Computed values

Task: estimate the r²SCAN+SOC result for Sc3Pd2Zn3Ga (P-6, No. 174).
Answer: calculated VBM–CBM gap 0.00 eV

Q: What does r²SCAN+rVV10 give for Tl3Cr2UTe6 (C2/m, No. 12)?
A: The saturation magnetization is 0.29 T and the spin polarization ratio at the Fermi level is 95 %.

Q: What does DFT (r2SCAN) give for Pd5CuAu6 (Immm, No. 71)?
A: The Pd–Au nearest-neighbor distance is 2.76 Å and the Cu–Au nearest-neighbor distance is 2.78 Å.

Task: estimate the DFT (r2SCAN) result for MgCuAl4 (C2/m, No. 12).
Answer: crystallographic density D_x 3.389 g/cm³, average nearest-neighbour interatomic distance 2.737 Å, unit-cell parameter a 4.980 Å, b 8.396 Å, length of lattice vector c 4.876 Å and conventional unit-cell parameter β 109.8 deg

Q: What does DFT (r2SCAN) give for MnAlSi (I4mm, No. 107)?
A: The atomic volume is 11.9 Å^3/atom.

Q: What does hybrid DFT (HSE06) give for Ti2S3 (C2/m)?
A: The electron effective mass along the lightest direction is 0.38 m₀, the maximum electron effective mass m*_e,max over all directions is 2.3 m₀, the electron effective mass m_n* (density of states) is 0.46 m₀, the effective density of states in the conduction band at 300 K is 7.7e+18 cm^-3, the m_h* is 1.9 m₀ and the minimum hole effective mass over all directions is 1.1 m₀.

Task: estimate the DFT (r2SCAN) result for Rh3Pd (P4/mmm, No. 123).
Answer: λ at the reflectance dip 410 nm and reflectivity at the dip 76 %

Q: What does r²SCAN+rVV10 give for rock salt BaPo?
A: The magnetization M is 0.00 Bohr magnetons per atom.

Q: What does DFT (r2SCAN) give for Y2NiGa10 (I4/mmm, No. 139)?
A: The interband part of Im ε(ω) at a photon energy of 3 eV is 20 and the interband part of Im ε(ω) at a photon energy of 5 eV is 7.0.

Task: estimate the DFT (r2SCAN) result for Zn(NO3)2 (R-3, No. 148).
Answer: Zn 3d PDOS per atom integrated over occupied states 10, VBM-referenced center of mass of the occupied Zn 3d partial DOS -4.40 eV, N 2p PDOS per atom integrated over occupied states 1.8, VBM-referenced center of mass of the occupied N 2p partial DOS -7.95 eV, O 2p PDOS per atom integrated over occupied states 4.5 and VBM-referenced center of mass of the occupied O 2p partial DOS -3.44 eV

Q: What does py-sc-fermi, on r²SCAN's energies with HSE06's band edges give for MgSnP2 (I-42d) (put: Na, on: Mg, density: 19, kelvin: 500, level: hse06-edges)?
A: The base-10 logarithm of the hole carrier concentration per cubic centimeter at 500 K is 6.6 and the Fermi level position above the valence band edge at 500 K is 1.29 eV.

Task: estimate the DFT (PBEsol) result for Zr2TiNi (P4mm).
Answer: bulk modulus B_0 124 GPa

Task: estimate the r²SCAN+rVV10 result for TlNpBr5 (C2/c).
Answer: hole eff. mass (a direction) 2.1 m₀, hole effective mass perpendicular to the ab plane 3.4 m₀ and effective mass of holes in the b direction 3.7 m₀

Q: What does DFT (r2SCAN) give for YZrS (P4/nmm, No. 129)?
A: The atomic volume is 22.7 Å^3/atom.

Task: estimate the DFT (r2SCAN) result for Ni2Rh (P21/m).
Answer: Rh atomic magnetic moment μ(Rh) 0.74 μB

Q: What does r²SCAN+rVV10 shifted to the HSE06 gap give for YVSe2S2 (P-1)?
A: The calculated optical absorption onset relative to E_g is 0.37 eV, the lowest photon energy with direct absorption coefficient α_dir ≥ 10 μm⁻¹ is 2.40 eV, the direct absorption coefficient at 589 nm is 1.3 per μm and the ideal solar cell efficiency for a 0.5 μm thick absorber with direct absorption only is 18.3 %.

Task: estimate the DFT (r2SCAN) result for LaSc3Zn2 (P4/mmm, No. 123).
Answer: La 5d projected DOS at the Fermi level (states/eV per La atom) 0.84, La 4f projected DOS at the Fermi level (states/eV per La atom) 0.12, Sc 3d projected DOS at the Fermi level (states/eV per Sc atom) 0.84 and Zn 3d projected DOS at the Fermi level (states/eV per Zn atom) 0.013

Task: estimate the DFT (r2SCAN) result for Zn2In3 (P6_3/mmc, No. 194).
Answer: width of the energy range where the principal components of Re ε differ in sign 0.00 eV and mean ε2 over 800–2500 nm (interband only, no Drude term) 82

Task: estimate the DFT (r2SCAN) result for Mg_Ti–Al_Ti in rutile TiO2 (P4_2/mnm, No. 136) (remark: sensitive to the host's soft mode; the host may rearrange around Al_Ti–Mg_Ti(+1)).
Answer: ε(+/0) − E_v -0.36 eV

Q: What does r²SCAN with spin–orbit coupling give for Zn(H2PO2)2·H2O (P2_1/c, No. 14)?
A: The spin splitting ΔE_VB is 0.00 meV, the linear-in-k valence-band spin-splitting parameter is 0.00 eV Å, the spin-splitting energy ΔE (CB) is 0.00 meV and the coefficient α of the linear-in-k spin splitting in the conduction band is 0.00 eV Å.

Task: estimate the vdW-DF-cx result for Lu2ZrS5 (Pnma, No. 62).
Answer: atomic volume 19.1 Å^3/atom

Task: estimate the DFT (r2SCAN) result for ZnGe3Nb2O9 (Cm, No. 8).
Answer: ΔH_f -1.99 eV atom⁻¹

Q: What does DFT (r2SCAN) give for a (100)-oriented YNb2Al4 surface (I4/mmm, No. 139) (top layer 2 Al, then YNb2)?
A: The direction-averaged surface stress (tensile positive) is 2.9 N/m.

Q: What does r²SCAN+U give for MnOF (P4_12_12, No. 92)?
A: The electron effective mass m_n* (density of states) is 0.80 m₀, the effective density of states in the conduction band at 300 K is 1.8e+19 cm^-3, the gap to the next-higher conduction band in the same spin channel is 1.29 eV, the exchange splitting between the conduction band minima of the two spin channels is 2.63 eV, the m_h* is 5.5 m₀ and the m_h* (DOS) is 4.0 m₀.